Computed values

sodium tin tribromide (NaSnBr3) (Cmc21), +1.5% biaxial strain parallel to (010) by rVV10 -> lowest optical phonon frequency at Γ (imaginary shown as negative) 26.84 cm⁻¹
HfNBr/SnSb2Te4 heterobilayer by r²SCAN+rVV10 -> E_b 13.8 meV Å⁻², van der Waals gap 3.59 Å, interface dipole potential step -0.0669 eV
Y6CrGe (Pmc21) by r2SCAN -> magnetization M 0.3 Bohr magnetons per atom
LaAuCu2 (Amm2) by optB88-vdW -> electronic DOS in a window of about ±0.2 eV centered on the Fermi energy 0.491 states/eV per atom